Computed values

r2SCAN meta-GGA run on Y2PdZn3Ga4 (space group P-4m2) finished: real part of the dielectric constant at a wavelength of 633 nm = -4.0, imaginary part of the dielectric function at 633 nm = 22
r2SCAN meta-GGA run on Zr3Ta4 (space group I4/mmm) finished: real part of the dielectric constant at a wavelength of 633 nm = -8.2, imaginary part of the dielectric function at 633 nm = 15
r2SCAN meta-GGA run on Sr2Pd4Ge3P (space group P-4m2) finished: real part of the dielectric constant at a wavelength of 633 nm = -9.6, imaginary part of the dielectric function at 633 nm = 11
r2SCAN meta-GGA run on Bi5Sb2O12 (space group C2/m) finished: real part of the dielectric constant at a wavelength of 633 nm = 4.3, imaginary part of the dielectric function at 633 nm = 1.8